Computed values

r2SCAN+rVV10 run on AuTa2S6 [C2/m] finished: electric field gradient Vzz at Ta = -13.3 ×10²¹ V/m², ηQ(Ta) = 0.75, Ta quadrupolar coupling magnitude = 1020 MHz, highest NQR transition frequency for Ta = 205 MHz
r2SCAN+rVV10 run on Na2BaSnTe4 [I-42m] finished: electric field gradient Vzz at Na = -0.52 ×10²¹ V/m², ηQ(Na) = 0.31, Na quadrupolar coupling magnitude = 1.30 MHz, highest NQR transition frequency for Na = 0.662 MHz, electric field gradient Vzz at Ba = -3.70 ×10²¹ V/m², ηQ(Ba) = 0.00
r2SCAN+U run on MnTi2O5 [C2/c] finished: electric field gradient Vzz at Mn = -3.49 ×10²¹ V/m², ηQ(Mn) = 0.60, Mn quadrupolar coupling magnitude = 27.9 MHz, highest NQR transition frequency for Mn = 7.88 MHz, electric field gradient Vzz at Ti = 1.60 ×10²¹ V/m², ηQ(Ti) = 0.51
DFT-r2SCAN run on Ba2AgAu4Ge3 [P-4m2] finished: electric field gradient Vzz at Ba = -1.99 ×10²¹ V/m², ηQ(Ba) = 0.36, Ba quadrupolar coupling magnitude = 11.3 MHz, highest NQR transition frequency for Ba = 5.78 MHz, electric field gradient Vzz at Ag = 7.79 ×10²¹ V/m², ηQ(Ag) = 0.00
r2SCAN+U run on YMn3(BO3)4 [R3] finished: electric field gradient Vzz at Y = -4.45 ×10²¹ V/m², ηQ(Y) = 0.00, electric field gradient Vzz at Mn = -4.90 ×10²¹ V/m², ηQ(Mn) = 0.70, Mn quadrupolar coupling magnitude = 39.1 MHz, highest NQR transition frequency for Mn = 10.9 MHz
DFT-r2SCAN run on CaCF [C2/m] finished: electric field gradient Vzz at Ca = 0.45 ×10²¹ V/m², ηQ(Ca) = 0.96, Ca quadrupolar coupling magnitude = 0.443 MHz, highest NQR transition frequency for Ca = 0.086 MHz, electric field gradient Vzz at C = -6.43 ×10²¹ V/m², ηQ(C) = 0.03
r2SCAN+rVV10 run on CsLi2As [Pmmn] finished: electric field gradient Vzz at Cs = -9.50 ×10²¹ V/m², ηQ(Cs) = 0.20, Cs quadrupolar coupling magnitude = 0.788 MHz, highest NQR transition frequency for Cs = 0.168 MHz, electric field gradient Vzz at Li = 0.31 ×10²¹ V/m², ηQ(Li) = 0.01
DFT-r2SCAN run on Y2Mg2In [R-3m] finished: electric field gradient Vzz at In = 18.2 ×10²¹ V/m², ηQ(In) = 0.00, In quadrupolar coupling magnitude = 340 MHz, highest NQR transition frequency for In = 56.6 MHz